Computed values

B1 lanthanum phosphide was studied in r2SCAN+rVV10, where its vibrational free energy F<sub>vib</sub> at T = 50 K equals 30 meV per atom, its vibrational free energy F<sub>vib</sub> at T = 100 K equals 26 meV per atom, its vibrational free energy F<sub>vib</sub> at T = 200 K equals 7 meV per atom, its vibrational free energy F<sub>vib</sub> at T = 298 K equals -22 meV per atom, its vibrational free energy F<sub>vib</sub> at T = 600 K equals -157 meV per atom and its vibrational free energy F<sub>vib</sub> at T = 1000 K equals -395 meV per atom.
zinc-blende InSb (space group F-43m) (at 600 K) was studied in r2SCAN+rVV10, where its wavenumber below which vibrational modes carry 50% of the heat current equals 30 cm^-1 and its wavenumber below which vibrational modes carry 90% of the heat current equals 68 cm^-1.
When LiCl (phase not stated) is measured, the band gap is 9.4 eV (minimum gap). wurtzite lithium chloride was studied in r2SCAN meta-GGA, where its calculated energy gap equals 6.7 eV.
Ba<sub>2</sub>BeN<sub>2</sub> (space group #139) was studied in r2SCAN meta-GGA (remark: without LO-TO splitting), where its ω<sub>max</sub>(Γ) equals 1199 cm^-1.
EuGd<sub>2</sub>BeO<sub>5</sub> (space group #14) was studied in HSE06 hybrid DFT, where its calculated direct gap E<sub>g</sub>^dir equals 2.75 eV.
Within r2SCAN+rVV10, Na<sub>2</sub>PmDyTe<sub>4</sub> (space group #10) is found to have an electron effective mass along [010] of 0.40 mₑ, an electron effective mass along a of 0.43 mₑ and an electron effective mass perpendicular to the ab plane of 0.63 mₑ.
Conduction-band electrons in B20 osmium monosilicide was studied in HSE06 with spin–orbit coupling, where its maximum PF/τ at 300 K equals 25 ×10¹⁰ W/(m K² s), its maximum PF/τ at 600 K equals 50 ×10¹⁰ W/(m K² s) and its maximum PF/τ at 900 K equals 66 ×10¹⁰ W/(m K² s).
Cs<sub>3</sub>Tb<sub>2</sub>YSe<sub>6</sub> (space group #12) was studied in r2SCAN+rVV10, where its volume equals 32 A^3/atom.
InAl7As7P (space group Cm) (at 6 GPa) was studied in PET-MAD-S 1.6 (machine-learned potential), where its volume equals 22 A^3/atom.
a Ge<sub>0.6</sub>B<sub>0.4</sub>O<sub>1.8</sub>/GaN stack was studied in r2SCAN with hybrid band edges (remark: a learned potential made the glass), where its hole barrier height equals 2.983 eV.
Within r2SCAN+rVV10 shifted to the HSE06 gap, C8H10Cl2N6Zn (space group C2/c) is found to have a refractive index n for 589 nm light polarised almost normal to the a–b plane of 1.69, a refractive index at 589 nm for light polarized along b of 1.95 and an index of refraction at 9° to the a-axis for a wavelength of 589 nm of 1.97.
PdSn<sub>6</sub> (space group #123) was studied in LDA+SOC, where its volume equals 24 A^3/atom.
A V<sub>O</sub> center in La<sub>2</sub>Ta<sub>3</sub>O<sub>8</sub>S<sub>2</sub> (space group #58) (site 4g at 0.13 0.55 0, in the growth that favours it most) was studied in r2SCAN with HSE06 band edges (remark: further charges may be stable), where its formation energy in the 0 charge state with the Fermi level at the valence band maximum equals 1.86 eV.
Li<sub>3</sub>LuO<sub>3</sub> (space group #148) was studied in HSE06 hybrid DFT, where its net magnetization equals 0.0 Bohr magnetons per atom.
Within HSE06 hybrid DFT, Zr<sub>2</sub>TiCu (space group #123) (+1% biaxial strain in the (100) plane) (remark: without LO-TO splitting) is found to have an ω<sub>max</sub>(Γ) of 238 cm^-1.
CmIBr2 (space group C2/m) was studied in r2SCAN+rVV10 shifted to the HSE06 gap, where its refractive index in the long-wavelength limit equals 1.91, its ε<sub>inf</sub> equals 3.66, its refractive index n (λ = 589 nm) equals 1.96, its long-wavelength Δn equals 0.064, its optical birefringence at 589 nm equals 0.075 and its Abbe number equals 26.
Within r2SCAN+rVV10, Ba2In2As3 (space group C2/m) is found to have a N_5d(E<sub>F</sub>) of Ba in states/(eV·Ba atom) of 0.048, a N_5s(E<sub>F</sub>) of In in states/(eV·In atom) of 0.050, a N_5p(E<sub>F</sub>) of In in states/(eV·In atom) of 0.024, a N_4s(E<sub>F</sub>) of As in states/(eV·As atom) of 0.007 and a N_4p(E<sub>F</sub>) of As in states/(eV·As atom) of 0.073.
AgCu<sub>2</sub>SbSe<sub>4</sub> (space group #121) was studied in r2SCAN meta-GGA, where its reflectance (λ = 450 nm) equals 36 %, its reflectance (λ = 550 nm) equals 31 %, its reflectance (λ = 633 nm) equals 30 % and its reflectance (λ = 650 nm) equals 29 %.
Ca vacancy in BaCaO2 (space group Pnma) (in the growth that favours it most) was studied in r2SCAN with HSE06 band edges (remark: further charges may be stable), where its E<sub>form</sub> (E<sub>F</sub> at midgap) equals 0.14 eV.
LaMg<sub>4</sub>Pt<sub>2</sub> (space group #136) was studied in r2SCAN meta-GGA, where its La 5d orbital occupancy per atom equals 2.4, its mean energy of the filled lanthanum 5d states measured from the Fermi level equals -2.43 eV, its La 4f orbital occupancy per atom equals 0.2, its mean energy of the filled lanthanum 4f states measured from the Fermi level equals -2.02 eV, its Pt 5d orbital occupancy per atom equals 9.4 and its mean energy of the filled platinum 5d states measured from the Fermi level equals -3.31 eV.
MgBe2ZnSe3S (space group Cm) was studied in mBEEF, where its hole conductivity effective mass (directional harmonic mean) equals 0.482 mₑ and its mixing enthalpy with respect to P-42m MgBe<sub>2</sub>ZnSe<sub>4</sub> and P-42m MgBe<sub>2</sub>ZnS<sub>4</sub> equals 8.250 meV per atom.
Within r2SCAN with HSE06 band edges, a Cu<sub>Zn</sub> center in 4H-zinc sulfide (space group #186) (site 2b at 1/3 2/3 0.25) (remark: further charges may be stable) is found to have a FWHM at 300 K of the luminescence from electron capture by a centre of charge 0 of 0.27 eV.
Within r2SCAN meta-GGA, nickel subsulfide (Ni<sub>3</sub>S<sub>2</sub>) (space group #63) is found to have a nearest-neighbour Ni–S distance of 2.28 Å.
Within HSE06 hybrid DFT, interstitial H in BaSnS3 (space group Pnma) (remark: further charges may be stable) is found to have a (+/0) charge transition level above the VBM of 1.65 eV and a (+/0) charge transition level below the CBM of 0.04 eV.